CrTiB4 (space group P6/mmm) by r²SCAN → largest atomic moment 2.05 μB, magnetisation 0.47 T, size of the spin polarisation at Fermi level 61 %, lead of parallel spins over the best other order 25 meV per magnetic atom